Calculated properties

* TcTa₂ [I4/mmm]: DFT-r2SCAN energy above hull 0.0 meV/atom, cohesive energy 7.84 eV/atom, states at Fermi level 0.33 per eV per atom, unenhanced Sommerfeld coefficient 2.37 mJ/(mol K²), density 15.32 g/cm³, formation energy with spin-orbit coupling -0.455 eV/atom
* CaBa₂Te₂ [P4/mbm]: r2SCAN+rVV10 energy above hull 71 meV/atom, cohesive energy 3.95 eV/atom, states at Fermi level 0.14 per eV per atom, unenhanced Sommerfeld coefficient 1.70 mJ/(mol K²), density 4.96 g/cm³, formation energy with spin-orbit coupling -1.614 eV/atom